Simulation summary

film of tetragonal copper indium sulfide (110) on cubic lanthanum nitride (100) / r²SCAN+rVV10 / work of separation 1.08 J/m² / shortest distance across 1.92 Å / interface dipole 2.62 eV
AlSc3N4 (Cmc21) / DFT-r2SCAN / magnetic moment 0.00 μB/atom
rhombohedral barium hexafluorosilicate (11-20)/rhombohedral CuRhO2 (01-12) heterojunction / r²SCAN+rVV10 with HSE06 band edges / valence offset (film less substrate) -4.74 eV / conduction offset (film less substrate) 3.28 eV
Pt3TeSSe4 (P3m1) / HSE06+D3(BJ) (remark: doubtful: it relaxed to a cell whose proportions differ from the given one's by over 8%) / calculated band gap 0.00 eV
Bi2Hg3P4 (P31m) / r²SCAN+rVV10 / formation energy 0.14 eV/atom
cubic gallium antimonide (110)/cubic barium stannate (110) heterojunction, coincidence cell 2 / r²SCAN+rVV10 with HSE06 band edges / valence offset (film less substrate) 3.21 eV / conduction offset (film less substrate) 1.24 eV
Al2Ti5C3 (R-3m) / HISS / volume 12.8 Å³/atom
C16H24F4CuN2 (C2) / DFT (LDA) / calculated band gap 1.82 eV